(102) Cs5P2I surface in I4/mcm, no. 140
functional: the study of adsorption in HSE06 (starting from r2SCAN+rVV10's structures)
energy of adsorption of CO from the Heyd–Scuseria–Ernzerhof (HSE06) functional: -1.12 eV